r2SCAN predicts that SrCu2InS4 (I-42m) has a colour CIELAB (L*) of 55, a colour CIELAB (a*) of 2, a colour CIELAB (b*) of -2 and a colour CIELAB (C*) of 3. r2SCAN predicts that LaCoRhAs2 (P4/nmm) has a colour CIELAB (L*) of 70, a colour CIELAB (a*) of 1, a colour CIELAB (b*) of 1 and a colour CIELAB (C*) of 1. r2SCAN gives MnNiCuGa (F-43m) a colour CIELAB (L*) of 74, a colour CIELAB (a*) of 5, a colour CIELAB (b*) of 5 and a colour CIELAB (C*) of 7. r2SCAN predicts that anti-ThCr2Si2-type Er2BiO2 (I4/mmm) has a colour CIELAB (L*) of 73, a colour CIELAB (a*) of 16, a colour CIELAB (b*) of 49 and a colour CIELAB (C*) of 52. r2SCAN predicts that RbMo6Se7 (R-3) has a colour CIELAB (L*) of 68, a colour CIELAB (a*) of -1, a colour CIELAB (b*) of -1 and a colour CIELAB (C*) of 1. r2SCAN+rVV10 predicts that Bi2AsSe (R-3m) has a colour CIELAB (L*) of 93, a colour CIELAB (a*) of -1, a colour CIELAB (b*) of -1 and a colour CIELAB (C*) of 1. r2SCAN gives Fe2Pt (P6_3/mmc) a colour CIELAB (L*) of 80, a colour CIELAB (a*) of 0.00, a colour CIELAB (b*) of 0.00 and a colour CIELAB (C*) of 0.00. r2SCAN gives La5NiZn2 (Pbam) a colour CIELAB (L*) of 83, a colour CIELAB (a*) of -4, a colour CIELAB (b*) of 6 and a colour CIELAB (C*) of 7.